At the r2SCAN+rVV10 level, C8H7CoN3O2S2 (space group P-1) shows an elastic constant C24 of 0.5 GPa, an elastic constant C25 of 0.4 GPa, an elastic constant C26 of 4.1 GPa, an elastic constant C34 of 0.4 GPa, an elastic constant C35 of 3.6 GPa and an elastic constant C36 of -4.8 GPa.
At the r2SCAN+rVV10 level, Ag2Cs2S2SnTe2 (space group C2/c) shows an enthalpy of formation of -0.71 eV per atom.
At the r2SCAN+rVV10 level, Lu5Au2Te2 (space group Cmce) shows a Lu 5d PDOS per atom integrated over occupied states of 2.2, an occupied Lu 5d band center relative to the Fermi level of -2.60 eV, a Lu 4f PDOS per atom integrated over occupied states of 14, an occupied Lu 4f band center relative to the Fermi level of -5.41 eV, an Au 5d PDOS per atom integrated over occupied states of 9.4 and an occupied Au 5d band center relative to the Fermi level of -5.34 eV.
According to r²SCAN, HfMgN3Zr (space group C2/m) has a lowest plasma energy ħω_p over all polarisations of 4.73 eV, a principal plasma energy ratio ħω_p,mid/ħω_p,max of 0.91, a planar-surface α_s of 50 %, a daylight transmittance at a film thickness of 200 nm of 7 %, a Q_LSP (−ε′/ε″) at 555 nm of 0.00 and an optical reflectance for 555 nm light of 10 %.